{"formula": "Sr6MgPd", "sg": "Amm2", "xc": "r2SCAN", "elastic constant (C11) [GPa]": 27.8, "elastic constant (C12) [GPa]": 11.5, "elastic constant (C13) [GPa]": 7.4, "elastic constant (C22) [GPa]": 28.1, "elastic constant (C23) [GPa]": 3.1, "elastic constant (C33) [GPa]": 27.3}
{"formula": "Zr5Ir3", "sg": "P63/mcm", "xc": "r2SCAN", "elastic constant (C11) [GPa]": 257, "elastic constant (C12) [GPa]": 159, "elastic constant (C13) [GPa]": 122, "elastic constant (C33) [GPa]": 214, "elastic constant (C44) [GPa]": 48.5}
{"formula": "Ta4Al5", "sg": "I4/mmm", "xc": "r2SCAN", "elastic constant (C11) [GPa]": 290, "elastic constant (C12) [GPa]": 62.8, "elastic constant (C13) [GPa]": 117, "elastic constant (C33) [GPa]": 260, "elastic constant (C44) [GPa]": 93.6, "elastic constant (C66) [GPa]": 80.9}
{"formula": "NbCuZnAl", "sg": "Pmmm", "xc": "r2SCAN", "elastic constant (C11) [GPa]": 234, "elastic constant (C12) [GPa]": 109, "elastic constant (C13) [GPa]": 104, "elastic constant (C22) [GPa]": 232, "elastic constant (C23) [GPa]": 104, "elastic constant (C33) [GPa]": 218}